Computed values

HSE06+SOC predicts that hexagonal zirconium disulphide (No. 186) has an intrinsic thermopower at 900 K with a scattering rate proportional to the density of states of 358 uV/K.
r²SCAN+SOC gives monoclinic Cu2SSe3SnZn (No. 8) (remark: The undoped crystal's own electrons and holes change the coefficient by 10 μV/K or more up to 10¹⁹ per cm³ at 300 K, up to 10²⁰ at 600 K and up to 10²⁰ at 900 K, and the second set's often at heavier doping and lower temperature too. Those values, of which some even have their sign reversed, hang on the gap, and on giving electrons and holes the same relaxation time. r2SCAN usually makes a gap too narrow. HSE06 gives these bands a gap of 0.68 eV) an intrinsic thermopower at 300 K with a scattering rate proportional to the density of states of -62 uV/K, an intrinsic thermopower at 600 K with a scattering rate proportional to the density of states of -35 uV/K and an intrinsic thermopower at 900 K with a scattering rate proportional to the density of states of -23 uV/K.
r²SCAN+SOC predicts that cubic Ca6OSi2 (No. 225) (remark: The undoped crystal's own electrons and holes change the coefficient by 10 μV/K or more up to 10¹⁹ per cm³ at 600 K and up to 10²⁰ at 900 K, and the second set's often at heavier doping and lower temperature too. Those values, of which some even have their sign reversed, hang on the gap, and on giving electrons and holes the same relaxation time. r2SCAN usually makes a gap too narrow. HSE06 gives these bands a gap of 0.73 eV) has an intrinsic thermopower at 300 K with a scattering rate proportional to the density of states of -716 uV/K, an intrinsic thermopower at 600 K with a scattering rate proportional to the density of states of -334 uV/K and an intrinsic thermopower at 900 K with a scattering rate proportional to the density of states of -215 uV/K.
r²SCAN+SOC predicts that rhombohedral CaIn4MgS8 (No. 160) (remark: The undoped crystal's own electrons and holes change the coefficient by 10 μV/K or more up to 10¹⁸ per cm³ at 900 K, and the second set's often at heavier doping and lower temperature too. Those values hang on the gap, and on giving electrons and holes the same relaxation time. r2SCAN usually makes a gap too narrow. HSE06 gives these bands a gap of 1.52 eV) has an intrinsic thermopower at 600 K with a scattering rate proportional to the density of states of -864 uV/K and an intrinsic thermopower at 900 K with a scattering rate proportional to the density of states of -541 uV/K.
r²SCAN+SOC gives monoclinic bismuth disulfide (No. 12) (remark: The undoped crystal's own electrons and holes change the coefficient by 10 μV/K or more up to 10¹⁸ per cm³ at 900 K, and the second set's often at heavier doping and lower temperature too. Those values hang on the gap, and on giving electrons and holes the same relaxation time. r2SCAN usually makes a gap too narrow. HSE06 gives these bands a gap of 1.47 eV) an intrinsic thermopower at 600 K with a scattering rate proportional to the density of states of -846 uV/K and an intrinsic thermopower at 900 K with a scattering rate proportional to the density of states of -569 uV/K.
r²SCAN+SOC gives diamond cubic elemental silicon (No. 227) (remark: The undoped crystal's own electrons and holes change the coefficient by 10 μV/K or more up to 10¹⁹ per cm³ at 900 K, and the second set's often at heavier doping and lower temperature too. Those values hang on the gap, and on giving electrons and holes the same relaxation time. r2SCAN usually makes a gap too narrow. HSE06 gives these bands a gap of 1.13 eV) an intrinsic thermopower at 600 K with a scattering rate proportional to the density of states of -9 uV/K and an intrinsic thermopower at 900 K with a scattering rate proportional to the density of states of 17 uV/K.
r²SCAN+SOC gives tetragonal As4BeCdGe2 (No. 82) (remark: The undoped crystal's own electrons and holes change the coefficient by 10 μV/K or more up to 10¹⁸ per cm³ at 600 K and up to 10¹⁹ at 900 K, and the second set's often at heavier doping and lower temperature too. Those values hang on the gap, and on giving electrons and holes the same relaxation time. r2SCAN usually makes a gap too narrow. HSE06 gives these bands a gap of 0.91 eV) an intrinsic thermopower at 300 K with a scattering rate proportional to the density of states of 25 uV/K, an intrinsic thermopower at 600 K with a scattering rate proportional to the density of states of -218 uV/K and an intrinsic thermopower at 900 K with a scattering rate proportional to the density of states of -203 uV/K.
r²SCAN+SOC gives wurtzite cuprous hydride (remark: The undoped crystal's own electrons and holes change the coefficient by 10 μV/K or more up to 10¹⁸ per cm³ at 600 K and up to 10¹⁹ at 900 K, and the second set's often at heavier doping and lower temperature too. Those values hang on the gap, and on giving electrons and holes the same relaxation time. r2SCAN usually makes a gap too narrow. HSE06 gives these bands a gap of 1.46 eV) an intrinsic thermopower at 600 K with a scattering rate proportional to the density of states of -311 uV/K and an intrinsic thermopower at 900 K with a scattering rate proportional to the density of states of -285 uV/K.